* Nb3SbS6 (space group P-6m2): r2SCAN+rVV10 cell volume per atom 24.5 Å³/atom
* K-Tl compound KTl (space group #194), free carriers (electrons): HSE06 with spin–orbit coupling S at carrier concentration 1e+18 cm⁻³ and T = 600 K 10 μV/K, S at carrier concentration 1e+19 cm⁻³ and T = 600 K -7 μV/K, S at carrier concentration 1e+20 cm⁻³ and T = 600 K -117 μV/K, S at carrier concentration 1e+21 cm⁻³ and T = 600 K -102 μV/K
* chromium vanadium tungsten oxide CrVW2O8 (space group #65): r2SCAN+U average Bader volume of Cr 7.8 Å3, average Bader volume of V 8.0 Å3, average Bader volume of W 9.8 Å3, average Bader volume of O 11.8 Å3
* InSbSe4 (space group P2/m), at 600 K: r2SCAN+rVV10 median heat-carrier speed in the most thermally conductive direction 1.9 km/s, median phonon scattering time for heat-carrying modes in the direction of best heat conduction 4.2 ps
* wurtsalt ZnZrN2 (space group #156): GW (G0W0@r2SCAN) computed band-gap energy 3.14 eV
* AlTlP2 (space group I-42d): HSE03 computed band-gap energy 1.55 eV
* orthorhombic MnFeP (space group Pnma): r²SCAN logarithmic volume derivative of the magnetic moment 0.22, bulk modulus −V(∂P/∂V) 181 GPa
* RbGaCr2O8 (space group C2/m): r²SCAN bulk modulus K 32 GPa
* rubidium lithium magnesium oxide RbLiMg3O4 (space group #8): LAK effective mass of electrons 0.40 m_e
* calcium tin iodide CaSnI4 (space group #12): r2SCAN+rVV10 (remark: without LO-TO splitting) ω_max(Γ) 195 cm^-1
* MgTiIrAl (space group F-43m): r²SCAN strongest infrared line wavenumber 174 cm^-1, IR intensity of the most intense mode 1877 km/mol, sum of infrared (IR) band intensities 1883 km/mol, highest polar LO phonon frequency 373 cm^-1
* Cr-Co compound Cr3Co5 (space group #65): r²SCAN bare conduction-electron plasma energy E_p 3.04 eV, lowest principal unscreened plasma frequency 2.68 eV, lowest plasmon frequency 12.87 eV, total solar absorptance of an opaque surface 37 %, light transmittance τ_v of a 10 nm layer 13 %, hyperbolic bandwidth 0.00 eV
* L12 PtAu3: PET-MAD-S 1.6 (machine-learned potential) (remark: without LO-TO splitting) ω_max(Γ) 146 cm^-1
* CoGa5 (space group I4/mcm), Cd substituting for Ga (2-fold site), 1 in 20: PBEsol density of states within about 0.4 eV of the Fermi energy 0.442 states/eV per atom
* amorphous Hf33.33O66.67, F_O defect, avg. over sites: HSE06 (remark: this method failed its lab check; a learned potential made the glass) ε(0/-) − E_v 4.74 eV, E_c − ε(0/-) 0.87 eV, ε(+/-) − E_v 4.81 eV, E_c − ε(+/-) 0.80 eV
* KEr(SeO4)2 (space group P-3): HSE06 (remark: 4f levels left out) computed E_g^dir 6.09 eV